- I41/amd ZrSiO4(110) on C2/c YNbO4(010): r2SCAN+rVV10 ideal work of separation (W_sep) 1.01 J m-2, smallest cross-interface atomic separation 2.08 Å, interface dipole barrier 0.60 eV
- tetragonal Li5Hg4Pb in P4/mmm: DFT-r2SCAN worst-axis ρ0λ 18.0 ×10⁻¹⁶ Ω m²
- tetragonal Rb2MoOCl5 in I4mm: DFT-HSE06 mass density 2.953 g/cm^3, mean nearest-neighbour (NN) spacing 2.506 Å, a-axis lattice constant 7.207 Å, unit cell dimension c 9.963 Å, Rb-site bond length averaged over the 12 nearest neighbours 3.589 Å
- Mn5Si3O12 in Ia-3d: DFT (LDA) K0 155 GPa [expt.: bulk modulus = 151.6 GPa (garnet (blythite), isothermal, high-pressure X-ray diffraction)]
- monoclinic Ag2CrO2(PO4) in C2/m, (20-1) face, terminated by 2 Ag, with O beneath: DFT-r2SCAN surface energy γ 0.36 J m-2
- rhombohedral Sr3Y(BO3)3 in R-3: DFT-r2SCAN K0 60 GPa
- Cs3LaI6 in P42/m: r2SCAN+rVV10 and r2SCAN band center of the strongest IR absorption 136 cm-1, integrated molar absorption coefficient of the strongest IR band 267 km/mol, sum of IR intensities 659 km/mol, wavenumber of the highest-lying longitudinal polar phonon 156 cm-1
- monoclinic LiBa4Pu3O12 in C2/m: DFT-HSE06 computed band gap Eg 2.58 eV
- hexagonal Ti2VRuN4 in P-6m2: MS-PBEl formation energy from the elements -0.71 eV/atom
- Bi4O7 in P-1: r2SCAN+D4 average high-frequency dielectric constant 6.093, orientationally averaged refractive index in the long-wavelength limit 2.468
- triclinic CsSbH2Cl8 in P-1, Cs vacancy (VCs): r2SCAN+rVV10 with HSE06 band edges (remark: further charges may be stable) acceptor ionization energy (0/1−) 1.61 eV, (0/1−) CTL below the CBM 1.78 eV
- monoclinic Na4H2O2BrCl in Pm, [010] axis strained uniaxially by -1%: DFT-PBEsol (remark: without LO-TO splitting) highest optical phonon frequency at Γ 3619 cm-1
- rhombohedral NaMn2Cr3S8 in R3m: DFT-r2SCAN effective mass of holes in the a–b plane 1.4 mₑ, hole mass parallel to the c-axis 0.39 mₑ
- rhombohedral Mg3Pd3Ga in R-3m: DFT-r2SCAN Bader partial charge averaged over Mg sites 1.55 e, Bader partial charge averaged over Pd sites -1.59 e, Bader partial charge averaged over Ga sites 0.12 e
- tetragonal Ta10SeS3 in P4mm: r2SCAN+rVV10 Ta–S nearest-neighbor distance 2.53 Å, Ta–Se nearest-neighbor distance 2.64 Å, Ta–Ta nearest-neighbor distance 2.84 Å
- monoclinic Sr2Ru2Ga3 in C2/m: DFT-r2SCAN Ru quadrupolar coupling constant CQ (absolute value) 117 MHz, highest ν_NQR(Ru) 32.9 MHz
- chalcopyrite ZnGeAs2: PBE0 formation energy from the elements -0.23 eV/atom [expt.: formation enthalpy = -73.2 kJ/mol]
- hexagonal MoP2 in P63/mmc, without spin polarization: r2SCAN+rVV10 mass density 5.35 g/cm^3, energy of cohesion 4.89 eV/atom
- tetragonal BaCuSF in P4/nmm, n-type carriers: r2SCAN + spin-orbit coupling thermopower at 300 K for a doping level of 1e+18 cm⁻³ -427 uV/K, thermopower at 300 K for a doping level of 1e+19 cm⁻³ -234 uV/K, thermopower at 300 K for a doping level of 1e+20 cm⁻³ -79 uV/K
- Ti6GaSbH2 in P4/mmm: DFT-r2SCAN computed band gap Eg 0.00 eV
- orthorhombic Sr3YS4 in Cmmm: r2SCAN+rVV10 plasma energy ħω_p 3.42 eV, square root of the mean-square Fermi velocity 6.93 ×10⁵ m/s, resistivity–mean free path product (ρλ) 29.4 ×10⁻¹⁶ Ω m², smallest intraband plasma frequency 3.20 eV, maximum plasma frequency 3.62 eV, resistivity × MFP along the best axis 27.0 ×10⁻¹⁶ Ω m²
- orthorhombic NbVSi in Pnma: DFT-r2SCAN optical absorption per unit volume of a small spherical particle in water between 400 and 700 nm 12 μm²/μm³, optical absorption per unit volume of a small spherical particle in water between 700 and 1350 nm 4.4 μm²/μm³
- cubic YGaF6 in Fm-3m: DD-r2SCANH computed lowest direct band-gap energy E_dir 13.13 eV
- La4Ag2N in C2/m: DFT-r2SCAN plasma energy ħω_p 2.52 eV, square root of the mean-square Fermi velocity 3.09 ×10⁵ m/s, resistivity–mean free path product (ρλ) 25.6 ×10⁻¹⁶ Ω m², smallest intraband plasma frequency 2.32 eV, maximum plasma frequency 2.83 eV, resistivity × MFP along the best axis 20.7 ×10⁻¹⁶ Ω m²
- monoclinic In7GaO12 in C2/c: DFT-r2SCAN atomic volume 12.7 Å³/atom
- tetragonal Cu2GaAlTe4 in I-42m, at T = 600 K: r2SCAN+rVV10 phonon frequency below which 50% of the heat is carried for a grain size of 100 nm 46 cm-1, phonon frequency below which 90% of the heat is carried for a grain size of 100 nm 98 cm-1
- monoclinic Na3LiRu2O6 in C2/m: DFT-r2SCAN hole effective mass along [010] 10 mₑ, mh* (5° from a) 26 mₑ
- tetragonal La4PtZn3 in P4/mmm, neutral La antisite on the Zn site (LaZn) (14-fold site), 32-atom host supercell: DFT-HSE06 density of states N(E) averaged over approximately EF ± 0.4 eV 0.700 states/eV per atom
- tetragonal OsGa3 in P42/mnm, under an applied pressure of 3 GPa: DFT-r2SCAN computed lowest direct band-gap energy E_dir 1.104 eV
- orthorhombic FeSeS in Pmn21: DFT-r2SCAN ratio of bulk to shear moduli (K/G) 1.19, longitudinal elastic wave velocity (vl) 6.88 km/s, transverse speed of sound 4.33 km/s, Debye velocity 4.76 km/s, Debye temperature (ΘD) 576 K, lower limit of lattice thermal conductivity 1.4 W/m-K
- tetragonal NbPt12Zn3 in P4/mmm: DFT-r2SCAN unscreened Drude plasma frequency ħω_p 4.15 eV, lowest principal unscreened plasma frequency 3.27 eV, plasmonic figure of merit −ε′/ε″ at 633 nm 0.13, total solar absorptance of an opaque surface 36 %, daylight transmission at 10 nm thickness 13 %, hyperbolic bandwidth 0.00 eV
- ZrPd3Au4 in Immm: DFT-r2SCAN ε2^inter(3 eV) 13, ε2^inter(5 eV) 6.6